| Formula | Symmetry | Theory | Result |
|---|---|---|---|
| silver cobalt sulfide AgCo₅S₈ | F4̄3m | DFT-r2SCAN | Ag phonon band center 118 1/cm; Co phonon band center 226 1/cm; S phonon band center 294 1/cm |
| Cs5TlCl6 | C2/m | r2SCAN+rVV10 | Cs phonon band center 56 1/cm; Tl phonon band center 38 1/cm; Cl phonon band center 108 1/cm |
| bismuth indium telluride Bi₂In₂Te₅ | P3̄m1 | r2SCAN+rVV10 | Bi phonon band center 64 1/cm; In phonon band center 89 1/cm; Te phonon band center 87 1/cm |
| Ni2P | P-62m | DFT-r2SCAN | Ni phonon band center 174 1/cm; P phonon band center 317 1/cm |
| terbium rhodium germanide TbRh₂Ge₂ | I4/mmm | DFT-r2SCAN | Tb phonon band center 88 1/cm; Rh phonon band center 169 1/cm; Ge phonon band center 197 1/cm |
| zinc iron aluminum oxide ZnFeAlO₄ | Imma | r2SCAN+U | Zn phonon band center 192 1/cm; Fe phonon band center 265 1/cm; Al phonon band center 404 1/cm; O phonon band center 484 1/cm |
| K2CdSn | Cmcm | DFT-r2SCAN | K phonon band center 87 1/cm; Cd phonon band center 78 1/cm; Sn phonon band center 86 1/cm |
| GeSbSe | Pnna | r2SCAN+rVV10 | Ge phonon band center 187 1/cm; Sb phonon band center 115 1/cm; Se phonon band center 133 1/cm |
| hexagonal boron nitride | - | r2SCAN+rVV10 | B phonon band center 907 1/cm; N phonon band center 774 1/cm |
| CuNbTe2 | P21/m | DFT-r2SCAN | Cu phonon band center 140 1/cm; Nb phonon band center 168 1/cm; Te phonon band center 127 1/cm |
| PdGeF₆ | P3̄1c | DFT-r2SCAN | Pd phonon band center 155 1/cm; Ge phonon band center 309 1/cm; F phonon band center 338 1/cm |
| AgPd(SO₄)₂ | C2/m | DFT-r2SCAN | mean phonon frequency 459 1/cm; Debye temperature ΘD based on the mean phonon frequency ⟨ω⟩ 880 K; largest phonon band gap 170 1/cm; zero-point vibrational energy 85.3 meV per atom; gravimetric heat capacity at constant volume (298 K) 0.498 J g⁻¹ K⁻¹ |
| pilsenite (Bi₄Te₃) | - | r2SCAN+rVV10 | Bi phonon band center 71 1/cm; Te phonon band center 89 1/cm |
| β-zinc diphosphide | P2₁/c | DFT-r2SCAN | Zn phonon band center 157 1/cm; P phonon band center 321 1/cm |
| cobalt manganese selenide CoMnSe₂ | P4̄m2 | r2SCAN+rVV10 | mean phonon frequency 152 1/cm; Debye temperature ΘD based on the mean phonon frequency ⟨ω⟩ 292 K; largest phonon band gap 31 1/cm; zero-point vibrational energy 28.4 meV per atom; gravimetric heat capacity at constant volume (298 K) 0.348 J g⁻¹ K⁻¹ |
| bismuth indium sulfide Bi₃InS₆ | Cmc2₁ | r2SCAN+rVV10 | Bi phonon band center 67 1/cm; In phonon band center 123 1/cm; S phonon band center 208 1/cm |